Simulation summary

| Compound | Space group | Functional | Result |
|---|---|---|---|
| monoclinic SmYNCl3 | C2/m | r2SCAN | hole effective mass along the b axis 0.78 m_0 |
| orthorhombic Ce2USe5 | Pnma | r²SCAN+rVV10 | hole effective mass along the b axis 1.6 m_0; hole mass along the a-axis 17 m_0; hole effective mass along c 17 m_0 |
| Ba4PSe2Br | P2/m | r²SCAN+rVV10 | hole effective mass along the b axis 0.37 m_0; hole effective mass along [101] 1.1 m_0; hole effective mass along [10−1] 5.5 m_0 |
| triclinic CrPuO4(OH)2 | P-1 | r2SCAN | effective mass of holes in a direction inclined at 8° to [1−11] 0.82 m_0; effective mass of holes in a direction inclined at 11° to [1−1−1] 1.9 m_0; effective mass of holes in a direction inclined at 10° to [11−1] 2.0 m_0 |
| tetragonal Cu2ZnHfS4 | I-42m | r2SCAN | mh* (ab plane) 2.6 m_0; hole effective mass along c 5.9 m_0 |
| monoclinic BaErAgS3 | C2/m | r2SCAN | hole effective mass along the b axis 0.38 m_0; hole effective mass along c 0.76 m_0; hole effective mass along a* 18 m_0 |
| perovskite LuMnO3 | - | r²SCAN+U | hole effective mass along the b axis 1.7 m_0; hole mass along the a-axis 2.7 m_0; hole effective mass along c 4.8 m_0 |
| PbBi2Te2S2 | R-3m | r²SCAN+rVV10 | mh* (ab plane) 0.24 m_0; hole effective mass along c 0.29 m_0 |
| monoclinic K2TeBr6 | P21/c | r²SCAN+rVV10 | hole effective mass mh* at 7° from the (001) normal 1.1 m_0; hole effective mass along the b axis 3.7 m_0; valence-band hole effective mass at an angle of 7° to a 4.2 m_0 |
| FrAgF6 | R-3m | r2SCAN | mh* (ab plane) 10 m_0; hole effective mass along c 2.8 m_0 |
| orthorhombic C2H8NO3P | P212121 | r²SCAN+rVV10 | hole effective mass along the b axis 5.1 m_0; hole effective mass along c 5.3 m_0; hole mass along the a-axis 9.8 m_0 |
| tetragonal LiBeAs | P4/nmm | r2SCAN | mh* (ab plane) 0.25 m_0; hole effective mass along c 0.83 m_0 |
| monoclinic ZnCrO4 | P21/c | r2SCAN | mh* (9° from c) 3.3 m_0; hole effective mass along the b axis 4.0 m_0; hole effective mass at 9 degrees from the direction perpendicular to the bc plane 15 m_0 |
| orthorhombic SrPbGeO4 | P212121 | r2SCAN | hole effective mass along the b axis 1.9 m_0; hole effective mass along c 2.3 m_0; hole mass along the a-axis 8.2 m_0 |
| triclinic HgPuH2Cl8 | P-1 | r²SCAN+rVV10 | effective mass of holes in a direction inclined at 16° to [10−1] 5.0 m_0; effective mass of holes in a direction inclined at 6° to [1−11] 9.9 m_0; effective mass of holes in a direction inclined at 20° to [111] 12 m_0 |
| monoclinic CaMnCl6 | C2 | r²SCAN+U+rVV10 | effective mass of holes in a direction inclined at 8° to [101] 1.5 m_0; effective mass of holes in a direction inclined at 4° to [10−1] 13 m_0; hole effective mass along the b axis 23 m_0 |